1. SiC in P3m1: DFT-r2SCAN maximum Pockels coefficient r_max 0.43 pm/V, largest EO figure of merit n³r 7.19 pm/V, largest electro-optic n³r normalised to the permittivity along the field 0.73 pm/V
2. Si₃As₄ in P4̄3m: HSE06 with spin–orbit coupling intrinsic electrical conductivity divided by the relaxation time at 600 K 0.0021 ×10¹⁸ per Ω m s, intrinsic electrical conductivity divided by the relaxation time at 900 K 0.074 ×10¹⁸ per Ω m s
3. KRhH₂F₈ in P1̄: r2SCAN+rVV10 shifted to the HSE06 gap theoretical absorption onset energy minus bandgap 0.94 eV, optical absorption edge at 10 μm⁻¹ (direct transitions only) 3.14 eV, α_dir(589 nm) 0.00 per μm, maximum theoretical PV efficiency for a 0.5-micrometer-thick absorber (direct absorption only) 4.9 %
4. In2Al3GaAs4P2 in Cm: DFT-PBEsol (remark: doubtful) mean high-frequency relative permittivity 11.13, long-wavelength index of refraction (isotropic average) 3.337
5. ScNi₂Pt in P4/mmm: DFT-r2SCAN interband part of Im ε(ω) at a photon energy of 3 eV 19, interband part of Im ε(ω) at a photon energy of 5 eV 7.1
6. Y₂NiCoO₆ in R3̄: r2SCAN+U shear modulus 53.7 GPa, elastic modulus 147 GPa, negative ratio of transverse to axial strain 0.37, ρ_calc 6.13 g cm⁻³, incompressibility K 180 GPa, universal anisotropy factor A_U 3.0
7. LuAgSi in P6̄2m: DFT-r2SCAN reflectance trough wavelength 570 nm, R_min at the reflectivity dip 46 %
8. LaNiO₂ in C2/m, double counting: following, bands: r2scan, kelvin: 600: r2SCAN+DMFT at 600 K with no U on the anions, paramagnetic gap in the paramagnetic DMFT spectral function 2.1 eV, maximum single-axis long-lived local moment of the paramagnetic phase from DMFT 1.03 μ_B, maximum root-mean-square z component of the instantaneous local moment in DMFT 1.18 μ_B
9. ScTaO₄ in I4₁/a: DFT-r2SCAN static relative permittivity 45.8
10. TlCaZrF₇ in Cmcm: DFT-HSE06 theoretical band gap E_g 6.71 eV
11. LiVTe₂ in P6₃/mmc: DFT (LDA) frequency of the lowest Γ-point optical mode (negative values denote imaginary frequencies) 38.26 cm^-1
12. Pb₂ZrTiO₆(100) [I4mm] [perovskite (110)]/Sr₂Nb₂O₇(010) [Cmc2₁] junction: r2SCAN+rVV10 shortest film–substrate distance 2.42 Å
13. ScHfGaGe₃ in Amm2: DFT-r2SCAN mean Sc Bader volume 11.1 Å3, mean Hf Bader volume 14.7 Å3, mean Ga Bader volume 17.9 Å3, mean Ge Bader volume 21.3 Å3
14. Ti₂PdAl₃ in P6₃/mmc: DFT-r2SCAN slope of ln(magnetic moment) vs. ln(volume) 1.44, incompressibility K 131 GPa
15. Rb₃LaY₂Te₆ in C2/m: r2SCAN+rVV10 theoretical band gap E_g 1.74 eV
16. Mg₂Rh₅ZnP₂ in P4/mbm: DFT-r2SCAN Drude plasma frequency 3.32 eV, Fermi-surface rms average of v_F 4.79 ×10⁵ m/s, ρ_0λ product 23.4 ×10⁻¹⁶ Ω m², ω_p,min 2.09 eV, highest plasma frequency ω_p in any direction 4.94 eV, electrical resistivity times electron mean free path (ρ·λ) for transport along the best axis 11.6 ×10⁻¹⁶ Ω m²
17. CoIr2Te6 in C2/m: DFT-r2SCAN mean Co Bader volume 12.8 Å3, mean Ir Bader volume 20.4 Å3, mean Te Bader volume 26.5 Å3
18. BaAg₂InGa in Imm2: DFT-r2SCAN V_zz(Ba) -3.62 ×10²¹ V/m², barium electric field gradient (EFG) asymmetry parameter 0.29, abs(C_Q) for Ba 20.7 MHz, highest NQR transition frequency for Ba 10.5 MHz, V_zz(In) 5.49 ×10²¹ V/m², indium electric field gradient (EFG) asymmetry parameter 0.47
19. HgCd₃Te₄ in P4̄3m: GW (G₀W₀@r2SCAN) theoretical minimum direct band gap 1.23 eV, quasiparticle renormalization factor Z at the VBM 0.76, quasiparticle weight at the conduction band minimum 0.79, theoretical band-gap energy (incl. SOC) 0.97 eV, theoretical E_g^dir (with SOC) 0.97 eV [lab value: Cd0.75Hg0.25Te (alloy, F-43m): optical gap = 1.03 eV (film, electrodeposited, annealed at 300 C, optical absorption)]
20. K₂NaAlP₂ in Ibam, potassium–sodium anti-site defect pair, charge: 0: r2SCAN+rVV10 energy cost of swapping two nearby atoms 1.13 eV
21. Tl2LaCl5 in Pnma: a calculation of Ce³⁺'s light (r2SCAN+U ΔSCF and a learned potential's force constants) width of each of the two Ce³⁺ emission bands at 300 K 153 meV
22. AgInSeS in Cc: r2SCAN+rVV10 and r2SCAN second-order elastic constant C44 18.8 GPa, second-order elastic constant C55 18.5 GPa, second-order elastic constant C66 7.6 GPa, second-order elastic constant C15 -4.0 GPa, second-order elastic constant C25 -0.4 GPa, second-order elastic constant C35 -3.4 GPa
23. Ba₂Cu₂ZrS₅ in C2/m: DFT-r2SCAN theoretical minimum direct band gap 0.51 eV
24. GdHg in Pm3̄m, (110) slab, t_film = 10.4 Å: DFT-PBEsol electronic density of states near the Fermi level (within about 0.2 eV) 1.764 states/eV per atom, spin polarisation in the vicinity of the Fermi level -19.01 %, max. atomic spin moment m_s 7.169 μ_B